Formula  Space group  System  Theory  Remark  Result
C8H11ClN4S  P-1  -  r2SCAN+rVV10  -  atomic volume 9.9 Å^3/atom
orthorhombic AlCu2Ag  No. 59  -  GAM  doubtful: it includes the strain energy of another functional's geometry  E_f 0.00 eV per atom
monoclinic C12H24CaCl2N6O7  No. 5  -  r2SCAN meta-GGA  signs depend on the cell's orientation  second-order NLO tensor element d22 0.59 pm/V; second-order NLO tensor element d16 -0.44 pm/V; second-order NLO tensor element d14 0.06 pm/V; second-order NLO tensor element d23 0.00 pm/V
Ruddlesden-Popper ZrBa2O4  -  -  HSE06 hybrid DFT  -  calculated smallest direct band-gap energy Eg,dir 4.79 eV; calculated band-gap energy (incl. SOC) 4.61 eV
SrSbO3  P21/c  -  HSE06 hybrid DFT  -  calculated bandgap energy 2.01 eV
monoclinic GaCa3  No. 11  -  r2SCAN meta-GGA  -  E above hull 71 meV/atom; E_coh per atom 2.52 eV per atom; ρ 2.26 g/cm³
P-3m1 AgScSe2(10-10) on I-42m Cu2ZnGeSe4(101)  -  -  r2SCAN+rVV10  -  work per unit area to separate the interface into two free surfaces 0.779 J/m²; minimum distance across the interface d_min 2.37 angstrom; interfacial dipole shift -0.236 eV
tetragonal Mg2CaSr3  No. 123  lattice parameters set to Ba3CaMg2 values  r2SCAN meta-GGA  doubtful  c-axis unscreened plasma energy 3.565 eV